Compound; Symmetry; Functional; Estimated depth of the Ce³⁺ 5d level below the conduction band edge [eV]
NaGdI4; P2/c; PBEsol, at the ground state's structure; 0.90
LaYO3; R3c; r²SCAN+U, at the ground state's structure; 0.46
orthorhombic AlO₅SiY; #55; r²SCAN+U, at the ground state's structure; 0.61